Calculated properties

HSE run on lead phosphate in C2/c finished: calculated bandgap = 4.64 eV
HSE run on Rb2CuNi3F12 in R-3m finished: calculated bandgap = 0.00 eV